DFT results

| Compound | Space group | Case | Theory | Remark | S at carrier concentration 1e+18 cm⁻³ and T = 900 K [μV/K] | S at carrier concentration 1e+19 cm⁻³ and T = 900 K [μV/K] | S at carrier concentration 1e+20 cm⁻³ and T = 900 K [μV/K] | S at carrier concentration 1e+21 cm⁻³ and T = 900 K [μV/K] |
|---|---|---|---|---|---|---|---|---|
| LiAsSe2 | Cc | electrons | r2SCAN + spin-orbit coupling | The undoped crystal's own electrons and holes change the coefficient by 10 μV/K or more up to 10¹⁸ per cm³ at 900 K, and the second set's often at heavier doping and lower temperature too. Those values hang on the gap, and on giving electrons and holes the same relaxation time. r2SCAN usually makes a gap too narrow. HSE06 gives these bands a gap of 1.21 eV | -470 | -434 | -243 | -89 |